CsTlPaCl₆ [P3̄1c] / r²SCAN+rVV10 shifted to the HSE06 gap / refractive index at 589 nm (across c): 1.76 / refractive index at 589 nm (along c): 1.71
SrSn₂Se₃ [P3̄m1] / r²SCAN+rVV10 shifted to the HSE06 gap / refractive index at 589 nm (across c): 4.73 / refractive index at 589 nm (along c): 3.92
K₂NiP₂ [Cmcm] / r²SCAN shifted to the HSE06 gap / refractive index at 589 nm (along a): 2.78 / refractive index at 589 nm (along b): 2.95 / refractive index at 589 nm (along c): 4.04
Na2Rh2US6 [C2/m] / r²SCAN shifted to the HSE06 gap / refractive index at 589 nm (nearly perpendicular to the ab plane): 2.51 / refractive index at 589 nm (at 11° from b): 3.26 / refractive index at 589 nm (at 11° from a): 3.50
CrVO₃ [P1] / r²SCAN+U shifted to the HSE06 gap / refractive index at 589 nm (at 56° from b): 2.43 / refractive index at 589 nm (at 28° from a): 2.46 / refractive index at 589 nm (at 18° from c): 2.49
Co(H2PO4)2·2H2O [P21/c] / r²SCAN+U+rVV10 shifted to the HSE06 gap / refractive index at 589 nm (perpendicular to the bc plane): 1.56 / refractive index at 589 nm (along b): 1.60 / refractive index at 589 nm (along c): 1.61
SbCl₃F₂ (antimony trichloride difluoride) [I4̄] / r²SCAN+rVV10 shifted to the HSE06 gap / refractive index at 589 nm (across c): 1.73 / refractive index at 589 nm (along c): 1.74
CmTlPo₂ [R3̄m] / r²SCAN+rVV10 shifted to the HSE06 gap / refractive index at 589 nm (across c): 4.18 / refractive index at 589 nm (along c): 4.12